Simulation summary

At the PET-MAD-S 1.6 (machine-learned potential) level, MoTa(100) surface [C2/m] (4.0 Å thick layer) shows a specific surface energy of 3.0 J m⁻². At the r2SCAN+rVV10 level, C8H14CdCl2N6O2 [P-1] shows a nearest-neighbour bond length d(Cd–Cl) of 2.45 Å. According to MACE-MPA-0 (machine-learned potential), LaN4Zr3 [Cmmm] has a volume per atom of 13 Å3/atom. According to r2SCAN + SOC, C10H18CdO9 [C2/c] has a SOC-induced valence-band spin splitting of 0.00 meV, a valence-band linear Rashba/Dresselhaus spin-splitting coefficient of 0.00 eV Å, a CB spin splitting of 0.00 meV and a CB spin-splitting coefficient α of 0.00 eV Å. At the r2SCAN meta-GGA level, HgO4Y2 [C2/m] shows a volume per atom of 15 Å3/atom. According to DFT-LDA, Al3IrRh2 [P4/mmm] has a computed band-gap energy of 0.0 eV. According to r2SCAN meta-GGA, Cu2O9Sr3Ta [P-3m1] has a compression modulus of 158 GPa. At the r2SCAN+D3(BJ) level, neutral tantalum on the molybdenum site (TaMo) in MoS2Se2Ta [Pmc2_1] (24-site supercell) shows an average outward displacement of the defect's nearest neighbors of 0.028 Å and a greatest distance moved by any host atom of 0.042 Å. According to r2SCAN+SOC, LaMg2Pd(100) surface [Cmcm] (10.7 Å thick layer) has a DOS within ~0.2 eV of E_F of 0.728 states/eV per atom. According to HSE06 hybrid DFT, ZnHfF6 [R-3] has a computed band-gap energy of 8.7 eV. At the r2SCAN+rVV10 level, Co5La12Pd [C2/m] shows a zz component of the Pd electric-field-gradient tensor in its principal axis system of -1.55 ×10²¹ V/m², a Pd-site field-gradient asymmetry parameter of 0.12, an absolute value of the nuclear quadrupole coupling constant of palladium of 24.8 MHz and a highest ν_NQR(Pd) of 7.42 MHz. At the r2SCAN meta-GGA level, lammerite-beta (copper(II) orthoarsenate) shows an electron effective mass m_n* (density of states) of 4.3 m0, a conduction band effective density of states N_c at 300 K of 2.2e+20 cm^-3, an energy distance to the next-lowest conduction band with the same spin orientation of 0.04 eV, a m_h of 6.2 m0, a m_h* (DOS) of 5.2 m0 and an effective valence band density of states (300 K) of 3e+20 cm^-3. According to r2SCAN meta-GGA, TiVB2 [Pmc21] (at 15 GPa) has a computed band-gap energy of 0.0 eV. According to r2SCAN+rVV10, I2Se2Sn3 [C2/m] has an electron effective mass along b of 0.20 m0, an electron mass in a direction 10° away from the perpendicular to the b–c plane of 0.39 m0 and a m_e* at 10° from c of 0.82 m0. According to r2SCAN meta-GGA, CsAlF4 [P-62m] has a dimensionless Fröhlich coupling strength for electrons of 4.87, a polaron binding energy E_pol (electron) of 198 meV, a m*_pol (electron) of 2.1 m0 and an average ħω_LO of 38 meV. According to r2SCAN meta-GGA, Bi3Rb3SSe3Te2 [Cm] (lattice fixed to that of K3Bi3Te2SSe3) (remark: without LO-TO splitting) has a highest Γ-point phonon frequency of 208 cm^-1. At the HSE06 hybrid DFT level, IrNi4 [I4/m] shows a DOS within ~0.2 eV of E_F of 0.374 states/eV per atom, a near-E_F spin polarization of -35.97 % and a maximum spin magnetic moment on a single atom of 1.010 μ_B. At the r2SCAN+U level, Fe2O5Te [P2_1/c] shows a band-gap shift per unit pressure of 1.6 meV/GPa, a computed band gap volume deformation potential of -0.17 eV, a computed dE_g^dir/d ln V of -0.05 eV, a fractional change in magnetic moment per fractional change in volume of 0.07 and a K of 102 GPa. At the r2SCAN+rVV10 level, SrYAuSe3 [Cmcm] shows a modulus of elasticity in shear of 18.7 GPa, a Young's modulus of 50.4 GPa, a Poisson ratio (ν) of 0.35, a D_calc of 6.75 g/cm³, a K of 54.7 GPa and a universal anisotropy of 5.1. According to r2SCAN meta-GGA, CuFePt3 [C2/c] has an average partial charge on iron by Bader partitioning of 0.95 e, an average partial charge on platinum by Bader partitioning of -0.44 e and an average partial charge on copper by Bader partitioning of 0.36 e. According to r2SCAN meta-GGA, Pt3O4 [Pm-3n] has an average frequency weighted by the Pt partial VDOS of 168 cm^-1 and an average frequency weighted by the O partial VDOS of 510 cm^-1. According to r2SCAN meta-GGA, Al4Ca3Pt4 [I-43m] has a reflectance (λ = 450 nm) of 48 %, a reflectance (λ = 550 nm) of 65 %, a reflectance (λ = 633 nm) of 66 % and a reflectance (λ = 650 nm) of 64 %. At the r2SCAN meta-GGA level, Hf2Zr [I4/mmm] shows a density of states at the Fermi level with spin-orbit coupling of 1.37 per eV per atom and a cohesion energy calculated with SO coupling of 5.80 eV/atom. At the r2SCAN + SOC level, Cu2NiRh [C2/m] shows a magnetic anisotropy energy density of 0.64 MJ/m³, an E_MCA of 0.095 meV per magnetic atom and a spin-only saturation magnetization μ₀M_s of 0.19 T.